First-principles data

r²SCAN+rVV10 gives C$_{16}$H$_{20}$CuN$_{4}$O$_{6}$ (P$\bar{1}$) an electron DOS mass m$_{de}$ of 14 m_e, a N$_{c}$ at 300 K of 1.3e+21 cm⁻³, an energy difference from the first conduction band to the next with the same spin of 1.12 eV, a ΔE from CBM to opposite-spin CBM of 1.13 eV, a density of states effective mass of holes of 11 m_e and an effective density of states at the valence band edge at 300 K of 8.7e+20 cm⁻³.
r²SCAN predicts that YSc$_{3}$C$_{2}$Se$_{2}$ (P3m1) has a CIE L* of 70, a CIELAB red-green coordinate a* of -5, a CIE b* of 7 and a chroma in the CIE L*a*b* colour space of 8.
r²SCAN + SOC predicts that conduction-band electrons in Ba$_{3}$MoO$_{6}$ (R$\bar{3}$) has a highest power factor normalised by the relaxation time at 300 K of 11 ×10¹⁰ W/(m K² s), a highest power factor normalised by the relaxation time at 600 K of 16 ×10¹⁰ W/(m K² s) and a highest power factor normalised by the relaxation time at 900 K of 18 ×10¹⁰ W/(m K² s).
r²SCAN predicts that B2 LaAg(110) (outermost layer LaAg, subsurface LaAg) has a vertical relaxation of surface silver (negative towards the centre of the slab) of -0.34 Å and a vertical relaxation of surface lanthanum (negative towards the centre of the slab) of 0.08 Å.
rev-vdW-DF2 gives GeAs2Te4 (R-3m) (+1% uniaxial strain along [11-20]) an E$_{strain}$ of 0.582 meV/atom and an applied uniaxial stress (σ > 0 for tension) of 0.680 GPa.
r²SCAN+U predicts that strontium nickel niobate (P$\bar{3}$m1) (remark: without LO-TO splitting) has a maximum zone-center phonon frequency (no LO-TO splitting) of 851 cm-1.
r²SCAN predicts that BaLaZnNbO$_{6}$ (P1) (remark: doubtful: it includes the strain energy of another functional's geometry) has a ΔH$_{f}$ of -3.05 eV per atom.
r²SCAN gives CsErSiS$_{4}$ (P2$_{1}$2$_{1}$2$_{1}$) (remark: signs depend on the cell's orientation) a SHG coefficient d$_{14}$ of -0.70 pm/V.
r²SCAN predicts that Ba8PtGa2 (C2/m) has a computed VBM–CBM gap of 0.00 eV.
r²SCAN+rVV10 predicts that a hexagonal NbN (10$\bar{1}$0)/4H SiC (10$\bar{1}$0) junction (remark: this method failed a lab check: work of separation) has a work of separation of 1.79 J m⁻².
r²SCAN gives Ca$_{2}$MgZnN (P4/mmm) a principal component of the electric field gradient at the calcium site of -7.33 ×10²¹ V/m², an abs(C$_{Q}$) for Ca of 7.23 MHz, a max. NQR freq. (Ca) of 1.55 MHz, a principal component of the electric field gradient at the magnesium site of -4.92 ×10²¹ V/m² and a η of the EFG at Mg of 0.01.
HSE06 predicts that K$_{2}$NaBi (P6$_{3}$/mmc) ((0001)-plane biaxial strain: -3%) has a computed VBM–CBM gap of 0.40 eV.
r²SCAN+U gives Co3TeO6 (R3) an electron DOS mass m$_{de}$ of 0.41 m_e, a N$_{c}$ at 300 K of 6.5e+18 cm⁻³, an energy difference from the first conduction band to the next with the same spin of 0.79 eV, a hole effective mass of 4.5 m_e, a density of states effective mass of holes of 9.5 m_e and an effective density of states at the valence band edge at 300 K of 7.3e+20 cm⁻³.
r²SCAN gives YbSe2 (P4/nmm) an optical absorption per unit volume of a small spherical particle in water between 400 and 700 nm of 38 μm²/μm³ and an optical absorption per unit volume of a small spherical particle in water between 700 and 1350 nm of 3.6 μm²/μm³.
MACE-MPA-0 (machine-learned potential) gives double perovskite Ba₂CdWO₆ a bulk modulus K of 110 GPa.
r²SCAN+U gives NiVO4 (Cmcm) a density ρ of 4.31 g/cm3.
r²SCAN gives palladium(IV) fluoride (Fdd2) (remark: signs depend on the cell's orientation) a Pockels coefficient r$_{51}$ of 5.63 pm/V, a Pockels coefficient r$_{13}$ of 4.42 pm/V, a Pockels coefficient r$_{42}$ of 3.89 pm/V, a Pockels coefficient r$_{23}$ of 3.19 pm/V and a Pockels coefficient r$_{33}$ of -1.34 pm/V.
r²SCAN predicts that HfZr$_{2}$Fe (C2/m) has a volume per atom of 19.9 A^3/atom.
r²SCAN gives Ta$_{4}$GeC$_{2}$P (P$\bar{6}$m2) a CIE L* of 79, a CIELAB red-green coordinate a* of 2, a CIE b* of 4 and a chroma in the CIE L*a*b* colour space of 5.
r²SCAN with HSE06 band edges predicts that a Ba-on-Zn antisite in BaZn$_{2}$(AsO$_{4}$)$_{2}$ (P2$_{1}$/c) (on the 4e position, fractional coordinates 0.43, 0.08, 0.72) (remark: further charges may be stable) has a full width at half maximum of the emission band at 300 K for electron capture at charge +1 of 0.71 eV.
r²SCAN+rVV10 gives BiI2Br (C2/m) an electron band mass of 0.60 m_e.
r²SCAN gives WMo3 (Ibam) a computed VBM–CBM gap of 0.00 eV.
PBEsol gives La$_{2}$PTe (R$\bar{3}$m) (fixed La$_{2}$AsTe cell) a frequency of the lowest Γ-point optical mode (negative values denote imaginary frequencies) of 97.16 cm-1, a basal-plane resistivity due to electron-phonon scattering at 300 K of 26.15 μΩ-cm, a phonon resistivity ρ$_{ph}$ parallel to c at T = 300 K of 43.12 μΩ-cm, an electron-phonon interaction constant lambda of 0.265 and an electron mean free path at 300 K of 7.886 nm.
r²SCAN predicts that CsPbInCl6 (P312) (-2.4% uniaxial strain along [11-20], other dimensions held) has a frequency of the lowest Γ-point optical mode (negative values denote imaginary frequencies) of -30.43 cm-1.
r²SCAN+U predicts that MgMn$_{6}$Nb$_{4}$O$_{18}$ (P3) has a ΔH$_{f}$ of -2.54 eV per atom.
r²SCAN with HSE06 band edges gives a S vacancy in NdCuS$_{2}$ (P2$_{1}$/c) (on the 4e position, fractional coordinates 0.41, 0.12, 0.72) a no. of unpaired e⁻ (charge +2) of 0.00, a no. of unpaired e⁻ (charge 0) of 0.00, a no. of unpaired e⁻ (charge -1) of 1 and a no. of unpaired e⁻ (charge -2) of 0.00.
PBEsol+DMFT gives Ag$_{2}$CoSiTe$_{4}$ (I$\bar{4}$2m) ((001)-plane biaxial strain: +2.4%) a largest lasting magnetic moment of any d shell in the paramagnetic regime of 1.923 μ_B and a max. d-shell μ$_{inst}$ of 2.018 μ_B.
r²SCAN gives MnPdGe (P$\bar{6}$2m) a hyperbolic bandwidth of 0.00 eV and an average interband contribution to Im(ε) in the 800–2500 nm range of 27.
r²SCAN + SOC gives holes in Zr$_{3}$O$_{3}$N$_{2}$ (Cm) a thermoelectric power (TEP) at 300 K with doping of 1e+18 per cubic centimetre of 685 μV K⁻¹, a thermoelectric power (TEP) at 300 K with doping of 1e+19 per cubic centimetre of 486 μV K⁻¹, a thermoelectric power (TEP) at 300 K with doping of 1e+20 per cubic centimetre of 290 μV K⁻¹ and a thermoelectric power (TEP) at 300 K with doping of 1e+21 per cubic centimetre of 100 μV K⁻¹.
PET-OMat-S (machine-learned potential) predicts that a neutral Se vacancy in YTlSeTe (P$\bar{6}$m2) (32-atom simulation cell, with respect to the elemental phases) has a formation enthalpy of 3.92 eV.
TASK gives FeTeCl7 (P1) (at 8 GPa) a computed VBM–CBM gap of 1.67 eV.
r²SCAN gives Ti$_{5}$Cr (Cmmm) an elastic constant C$_{44}$ of 49.1 GPa, an elastic constant C$_{55}$ of 48.7 GPa and an elastic constant C$_{66}$ of 24.2 GPa.